| Crystal | Symmetry | System | Functional | Mean electron effective mass [electron masses] |
|---|---|---|---|---|
| NaCdPS4 | I-4, No. 82 | - | LDA | 0.38 |
| Mg3SnSe2Te2 | R3m, No. 160 | - | r2SCAN | 0.25 |
| Sm2FeN3 | Immm, No. 71 | - | r2SCAN | 0.43 |
| TiV3O8 | Cc, No. 9 | - | r2SCAN+U | 3.00 |
| Pb2I3Br | P-3m1, No. 164 | lattice parameters set to Ba2I3Br values | MN12-SX | 0.59 |
| Cd2GeSiP4 | I-4 | - | r2SCAN | 0.26 |
| HgGeS | P3m1, No. 156 | - | r2SCAN+rVV10 | 0.19 |
| Li2HgSiS2Se2 | Aem2 | - | PBEsol+D3 | 0.26 |